PBEsol gives HfSi5C6 in P3m1 a unit cell volume of 134.0 Å³ and a number of formula units Z of 1.

HSE06 predicts that Pb3HgSSe3 in Pm has a conventional cell volume (8 atoms) of 269.1 Å³ and a volume per atom of 33.64 Å³.

PET-OMAD-S (machine-learned potential) gives Rb2AuCuSe2 in C2/m a unit cell volume (Z = 2) of 400.9 Å³.

LDA gives ordered Ge0.5Si0.5O2 in Cmmm a unit-cell volume (12 atoms) of 101.0 Å³.